r2SCANh gives SrCa23Ti4O32 (space group Cmmm) a computed band gap with spin-orbit coupling of 4.87 eV, a density of 3.39 g/cm³ and an energy above competing phases of 27 meV/atom. r2SCAN gives La2PtSn2 (space group C2/m) a computed band gap with spin-orbit coupling of 0.00 eV. r2SCAN predicts that tetragonal ScTiSn (space group P4/nmm) has a computed band gap with spin-orbit coupling of 0.00 eV. Measurements on Ag2Te (P21/c) find a band gap of 0.02 eV. HSE06 gives hessite (Ag2Te) a computed band gap with spin-orbit coupling of 0.00 eV.